Calculated properties

BaMn2VO4(AsO4) in I-42d / r2SCAN+U / cell volume (104 atoms): 1376 Å³
orthorhombic CaBr2 / LAK / unit cell volume (6 atoms): 197.8 Å³
Y4Hf3Ge3O18 in Cm / DFT-PBEsol / unit cell volume: 693.6 Å³ / number of atoms in the cell: 56 / volume per atom: 12.39 Å³
TiTa2C3 in Immm / DFT-r2SCAN / cell volume: 129.6 Å³ / number of atoms in the cell: 12 / volume per atom: 10.80 Å³
AgMn2PaO6 in R3 / r2SCAN+U / unit cell volume (hexagonal axes): 366.0 Å³ / number of atoms in the cell: 30
β-BaZrP2O8 / DFT-r2SCAN / volume of the conventional unit cell: 181.8 Å³ / number of atoms in the cell: 12
LaBiSe in P4/nmm / rev-vdW-DF2 / conventional cell volume: 175.9 Å³ / number of atoms in the cell: 6
monoclinic K3YF6 / r2SCAN+rVV10 / conventional cell volume (Z = 2): 361.4 Å³ / volume per atom: 18.07 Å³
BaAuZnGa2 in I-4m2 / r2SCAN+SOC / unit cell volume (Z = 2): 223.9 Å³
CaGa3 in Pm-3m / DFT-r2SCAN / cell volume (Z = 1): 79.15 Å³ / volume per atom: 19.79 Å³
Fe2SiO4 in R3m / DFT-r2SCAN / unit cell volume (hexagonal axes): 411.6 Å³ / number of formula units Z: 6
KLaHfFeO6 in F-43m / MACE-MPA-0 (machine-learned potential) / volume of the conventional unit cell (Z = 4): 510.0 Å³
Na2PdSe2 in Cmc21 / r2SCAN+rVV10 / cell volume (20 atoms): 440.6 Å³
BaAu2Ga2 in P4/nmm / DFT-PBEsol / unit cell volume (Z = 2): 220.8 Å³
BaIBr in Pnma / r2SCAN+rVV10 / unit-cell volume: 442.7 Å³ / number of formula units Z: 4 / volume per atom: 36.89 Å³
Cd5ZnS4Te2 in P3m1 / DFT (LDA) / unit cell volume (12 atoms): 306.9 Å³
Hg5S3SeTe in R3m / SevenNet-l3i5 (machine-learned potential) / unit cell volume (hexagonal axes): 710.8 Å³ / number of formula units Z: 3 / volume per atom: 23.69 Å³
TaSi3C2Ge2 in Cm / DFT-PBEsol / unit cell volume (Z = 2): 223.4 Å³
CoNi3GeSi in P3m1 / DFT-PBEsol / unit cell volume (6 atoms): 65.54 Å³
RbBi2 in Fd-3m / DFT-r2SCAN / cell volume V: 892.6 Å³ / number of atoms in the cell: 24 / volume per atom: 37.19 Å³
W in Pm-3n / EAM (force field) / unit cell volume: 122.0 Å³ / number of atoms in the cell: 8
Sn3S4 in C2/m / r2SCAN+rVV10 / cell volume V: 338.5 Å³ / number of formula units Z: 2 / volume per atom: 24.18 Å³
Cr6B in R-3m / DFT-r2SCAN / volume of the conventional unit cell (hexagonal axes, 21 atoms): 240.9 Å³
Pd2Ga in Pnma / DFT-HSE06 / unit-cell volume (Z = 4): 175.8 Å³